Calculated properties

| crystal | symmetry | system | method | result |
|---|---|---|---|---|
| NiSbSe4 | C2/m, #12 | - | PBEsol+DMFT | electronic specific heat coefficient Cel/T 10.938 mJ/(mol K²) |
| PdGa | - | - | r²SCAN | excess volume relative to the pure elements -13.55 %; heat of formation -128.06 kJ/mol; E(compound) − E(competing phases) -20.38 kJ/mol; Young's modulus 151.700 GPa; bulk modulus 147.8 GPa; modulus of rigidity (G) 57.1 GPa |
| Mg3Ir4Ge4 | Immm | - | r²SCAN | formation energy relative to the convex hull 100 meV/atom; cohesive energy Ec 4.87 eV atom⁻¹; density of states at the Fermi level 0.26 per eV per atom; bare linear specific-heat coefficient γb 6.7 mJ/(mol K²); density 10.7 g/cc; formation energy E_f calculated with spin–orbit coupling (SOC) -0.381 eV atom⁻¹ |
| Mg2AgZn | Pmmm, #47 | - | r²SCAN | formation energy relative to the convex hull 31 meV/atom; cohesive energy Ec 2.08 eV atom⁻¹; density of states at the Fermi level 0.27 per eV per atom; bare linear specific-heat coefficient γb 2.60 mJ/(mol K²); density 5.21 g/cc |
| CoNiPd2Cu | I4mm, #107 | double counting: fixed, bands: r2scan, kelvin: 600 | r2SCAN+DMFT at 600 K with a fixed double counting | magnetic-ion character at the poorer band edge in DMFT, set to 0 if gapless or if a wide band determines the gap 0.00 %; electronic heat capacity coefficient by DMFT 74.5 mJ/(mol K²) |
| Fe3RhPd4 | Pmma, #51 | - | r²SCAN | formation energy relative to the convex hull 84 meV/atom; cohesive energy Ec 4.58 eV atom⁻¹; density of states at the Fermi level 0.56 per eV per atom; bare linear specific-heat coefficient γb 10.48 mJ/(mol K²); density 10.38 g/cc |
| B19 TiPt | Pmma, #51 | +1.5% uniaxial strain along [001] | PBEsol+DMFT | electronic specific heat coefficient Cel/T 5.640 mJ/(mol K²) |
| Zr2Pd9In | I4mm | - | r²SCAN | formation energy relative to the convex hull 39 meV/atom; cohesive energy Ec 4.94 eV atom⁻¹; density of states at the Fermi level 0.40 per eV per atom; bare linear specific-heat coefficient γb 11.3 mJ/(mol K²); density 10.83 g/cc |
| ZrCu2Si2 | I4/mmm, #139 | temperature: 300 | self-consistent phonons (a learned potential corrected by r2SCAN, on DFT's structure as the potential relaxed it when warm) | vibrational entropy at 300 K from SCPH with an r2SCAN-corrected machine-learning potential 133.5 J/(mol K); lowest temperature of dynamical stability from SCPH with an r2SCAN-corrected MLIP 0.0 K; lattice anharmonicity σ at 300 K (SCPH with an r²SCAN-corrected force field, zero-point effects omitted) 0.18 |
| Ni2Bi3Te | C2/m, #12 | - | r²SCAN | formation energy relative to the convex hull 79 meV/atom; cohesive energy Ec 3.07 eV atom⁻¹; density of states at the Fermi level 0.38 per eV per atom; bare linear specific-heat coefficient γb 5.34 mJ/(mol K²); density 10 g/cc; formation energy E_f calculated with spin–orbit coupling (SOC) 0.027 eV atom⁻¹ |
| K4NaCe3O8 | R-3m, #166 | - | r2SCAN+U | formation energy relative to the convex hull 23 meV/atom; density of states at the Fermi level 0.68 per eV per atom; bare linear specific-heat coefficient γb 25.6 mJ/(mol K²); density 4.45 g/cc |
| Y3P2Te | P6_3/mmc, #194 | - | r2SCAN+rVV10 | formation energy relative to the convex hull 0.0 meV/atom; cohesive energy Ec 5.65 eV atom⁻¹; density of states at the Fermi level 0.23 per eV per atom; bare linear specific-heat coefficient γb 3.30 mJ/(mol K²); density 5.12 g/cc; formation energy E_f calculated with spin–orbit coupling (SOC) -1.872 eV atom⁻¹ |